First-principles data

r2SCAN meta-GGA run on BeGdB (space group #187) finished: total spin moment = 7.35 μB per formula unit
r2SCAN+rVV10 run on I-copper tungsten selenide finished: total magnetic moment per formula unit = 0.00 μB
r2SCAN+U run on WFe7Sr8O24 (space group #221) finished: magnetic moment = 30.0 μB/formula unit
DFT (PBEsol) run on Mg2HfB6 (space group Cmmm) finished: net magnetisation = 0.00 μB per formula unit
r2SCAN+U run on HfMnSb2O8 (space group #65) finished: net magnetisation = 0.00 μB per formula unit
r2SCAN+rVV10 run on FeRbTe2 (space group #15) finished: total magnetic moment = 0.00 μB/formula unit
HSE06 hybrid DFT run on MoLa2O6 (space group #5) finished: net magnetic moment = 0.00 μB/formula unit
TASK run on CoO (cobaltous oxide) (space group #186) (remark: not the ground state) finished: net moment per formula unit = 3.0 μB